| compound | symmetry | method | remark | result |
|---|---|---|---|---|
| KBa2Ta2VO9 | P-3m1 | r²SCAN | - | volume of the unit cell (Z = 1) 196.5 Å³; volume per atom 13.10 Å³ |
| TiPo | P63/mmc | PET-MAD-S 1.6 (machine-learned potential) | - | unit cell volume 96.10 Å³; number of atoms in the cell 4 |
| Ni4Ga3Ge4 | R3m | DFT-LDA | - | unit cell volume (hexagonal axes) 459.7 Å³; number of formula units Z 3; volume per atom 13.93 Å³ |
| SnW2O8 | P2/c | HSE | - | volume of the unit cell 271.0 Å³; number of formula units Z 2 |
| CSi5 | P3m1 | GGA-PBEsol | - | cell volume (Z = 1) 99.44 Å³; volume per atom 16.57 Å³ |
| TiNbCo2Cu | Pmc21 | GGA-PBEsol | - | unit cell volume (10 atoms) 132.0 Å³ |
| orthorhombic silicon(IV) selenide | Ibam | DFT-LDA | doubtful: it relaxed to a cell whose proportions differ from the given one's by over 8% | unit cell volume (Z = 4) 310.4 Å³ |
| In4AuSb4As | Imm2 | GGA-PBEsol | - | volume of the unit cell (20 atoms) 639.0 Å³; volume per atom 31.95 Å³ |
| B2SbAs | P-4m2 | GGA-PBEsol | - | unit cell volume (4 atoms) 62.77 Å³ |
| Sr2Pt6Si | C2/m | MACE-MPA-0 (machine-learned potential) | - | unit cell volume 342.8 Å³; number of formula units Z 2 |
| KHgCl3 | Pnma | r2SCAN+rVV10 | - | cell volume V 589.4 Å³; number of formula units Z 4 |
| B4PAsSb2 | Pmm2 | r2SCAN+D3(BJ) | - | volume of the conventional unit cell 120.0 Å³; number of atoms in the cell 8 |